Simulation summary

When Cu$_2$UO$_2$(PO$_4$)$_2$ [C2/m] is calculated with DFT-r2SCAN, the energy above the convex hull is 0.0 meV/atom, the E$_{coh}$ is 5.46 eV atom⁻¹, the D$_{calc}$ is 4.97 g/cm³ and the formation enthalpy with spin-orbit coupling is -2.241 eV atom⁻¹.